Calculated properties

## Na3HCl2 (P-3m1, trigonal)
HSE06 results
unit cell volume: 120.5 Å³
number of atoms in the cell: 6

## potassium tetrafluoroargentate(III) (I4/mcm, tetragonal)
r2SCAN results
unit cell volume (Z = 4): 394.3 Å³